Calculated properties

rock-salt TiC [Fm-3m] by DFT-PBEsol → unit cell volume (Z = 4) 79.14 Å³, volume per atom 9.892 Å³
AgP2 [C2/m] by DFT-r2SCAN → unit cell volume 218.9 Å³, number of formula units Z 4, volume per atom 18.24 Å³